Computed values

crystal & symmetry & case & theory & longest Zn bond length in the first coordination shell [angstrom] & out-of-plane strain normal to (001) [%] \\
\hline
O6TaVZn & P1 & (001) biaxial strain, ε = +3% & DFT-PBEsol & 1.983 & -1.064 \\